Simulation summary

According to r2SCAN meta-GGA, Sr₄RhTaO₈ (Cmmm) has a per-atom electron population of the occupied Rh(4d) states of 7.2, a VBM-referenced center of mass of the occupied Rh 4d partial DOS of -2.47 eV, a per-atom electron population of the occupied Ta(5d) states of 2.5, a VBM-referenced center of mass of the occupied Ta 5d partial DOS of -5.25 eV, a per-atom electron population of the occupied O(2p) states of 5.1 and a VBM-referenced center of mass of the occupied O 2p partial DOS of -3.45 eV.
At the r2SCAN meta-GGA level, Sr3Pt3In (C2/m) shows a per-atom electron population of the occupied Pt(5d) states of 9.4, a centre of gravity of the occupied Pt 5d states with respect to the Fermi energy of -2.81 eV, a per-atom electron population of the occupied In(5s) states of 1.5, a centre of gravity of the occupied In 5s states with respect to the Fermi energy of -5.64 eV, a per-atom electron population of the occupied In(5p) states of 2.2 and a centre of gravity of the occupied In 5p states with respect to the Fermi energy of -3.08 eV.
At the r2SCAN meta-GGA level, Ta₂CrMn₈Al (Cm) shows a per-atom electron population of the occupied Al(3p) states of 2.7 and a centre of gravity of the occupied Al 3p states with respect to the Fermi energy of -3.45 eV.
At the r2SCAN+U level, CaNpO2(SeO3)2 (P-1) shows a per-atom electron population of the occupied O(2p) states of 4.7 and a VBM-referenced center of mass of the occupied O 2p partial DOS of -2.53 eV.
At the r2SCAN+U level, Ba3MnTi2O9 (P-3m1) shows a per-atom electron population of the occupied O(2p) states of 5.1 and a VBM-referenced center of mass of the occupied O 2p partial DOS of -2.03 eV.
According to r2SCAN meta-GGA, ZrRu₄Zn₂Ge (P4/mmm) has a per-atom electron population of the occupied Zr(4d) states of 3.0, a centre of gravity of the occupied Zr 4d states with respect to the Fermi energy of -2.50 eV, a per-atom electron population of the occupied Ru(4d) states of 7.6, a centre of gravity of the occupied Ru 4d states with respect to the Fermi energy of -2.07 eV, a per-atom electron population of the occupied Zn(3d) states of 9.9 and a centre of gravity of the occupied Zn 3d states with respect to the Fermi energy of -6.95 eV.
At the r2SCAN+rVV10 level, SrGaAlTe₄ (P4/nbm) shows a per-atom electron population of the occupied Ga(4s) states of 1.1, a VBM-referenced center of mass of the occupied Ga 4s partial DOS of -6.54 eV, a per-atom electron population of the occupied Ga(4p) states of 1.9, a per-atom electron population of the occupied Al(3p) states of 1.8, a per-atom electron population of the occupied Te(5s) states of 1.7 and a VBM-referenced center of mass of the occupied Te 5s partial DOS of -10.43 eV.
According to r2SCAN meta-GGA, PdAu₄Zn₃ (I4/mmm) has a per-atom electron population of the occupied Pd(4d) states of 9.5, a centre of gravity of the occupied Pd 4d states with respect to the Fermi energy of -2.56 eV, a per-atom electron population of the occupied Au(5d) states of 9.8, a centre of gravity of the occupied Au 5d states with respect to the Fermi energy of -4.91 eV, a per-atom electron population of the occupied Zn(3d) states of 10 and a centre of gravity of the occupied Zn 3d states with respect to the Fermi energy of -7.73 eV.
According to r2SCAN meta-GGA, Ti₄AuAlN₂ (P-6m2) has a per-atom electron population of the occupied Ti(3d) states of 2.7, a centre of gravity of the occupied Ti 3d states with respect to the Fermi energy of -2.51 eV, a per-atom electron population of the occupied Au(5d) states of 9.6, a centre of gravity of the occupied Au 5d states with respect to the Fermi energy of -4.97 eV, a per-atom electron population of the occupied Al(3p) states of 2.4 and a centre of gravity of the occupied Al 3p states with respect to the Fermi energy of -2.87 eV.
At the r2SCAN meta-GGA level, Hf₂Zr₃Fe₂ (C2/m) shows a per-atom electron population of the occupied Hf(5d) states of 3.0, a centre of gravity of the occupied Hf 5d states with respect to the Fermi energy of -1.67 eV, a per-atom electron population of the occupied Zr(4d) states of 3.1, a centre of gravity of the occupied Zr 4d states with respect to the Fermi energy of -1.83 eV, a per-atom electron population of the occupied Fe(3d) states of 6.9 and a centre of gravity of the occupied Fe 3d states with respect to the Fermi energy of -1.89 eV.
According to r2SCAN meta-GGA, Sc₃Zr₅ (Cmmm) has a per-atom electron population of the occupied Sc(3d) states of 1.8, a centre of gravity of the occupied Sc 3d states with respect to the Fermi energy of -1.13 eV, a per-atom electron population of the occupied Zr(4d) states of 3.2 and a centre of gravity of the occupied Zr 4d states with respect to the Fermi energy of -1.23 eV.
At the r2SCAN meta-GGA level, MgAg2Au9 (P4/mmm) shows a per-atom electron population of the occupied Ag(4d) states of 9.9, a centre of gravity of the occupied Ag 4d states with respect to the Fermi energy of -4.57 eV, a per-atom electron population of the occupied Au(5d) states of 9.8 and a centre of gravity of the occupied Au 5d states with respect to the Fermi energy of -4.51 eV.